Crystal; Symmetry; Method; Atomic volume [Å3/atom]
orthorhombic Sr₃TeO₄I₂; Amm2; r²SCAN; 23.3
trigonal CsInSnCl₆; P312; r2SCAN+rVV10; 35.4